First-principles data

DFT-r2SCAN run on ThCr2Si2-type Co2RbSe2 finished: effective mass of electrons = 6.80 m_e